Computed values

| crystal | space group | system | functional | remark | top optical phonon [cm⁻¹] |
|---|---|---|---|---|---|
| cubic CrKRb2F6 | - | - | r²SCAN+U | has imaginary modes; without LO-TO splitting | 553 |
| Mg4CdO5 | No. 119 | [001], [100] shear strain component = +2.25% | PBEsol | without LO-TO splitting | 634 |
| K2CdAu4S4 | Ibam | - | r²SCAN | without LO-TO splitting | 353 |
| In2Ba3O5Se | No. 123 | - | SevenNet-0 (machine-learned potential) | without LO-TO splitting | 625 |
| InLa3O6 | No. 36 | - | r²SCAN | without LO-TO splitting | 583 |
| AlCuRh2 | No. 225 | - | HSE06 | without LO-TO splitting | 302 |
| Pd6TaMg | No. 123 | - | SevenNet-0 (machine-learned potential) | without LO-TO splitting | 206 |
| AlNiCaSi2 | No. 119 | - | r²SCAN | without LO-TO splitting | 427 |